Ru2Si/Si(110) Schottky junction, with Zr segregated at the interface | r²SCAN | interface energy: -0.74 J/m^2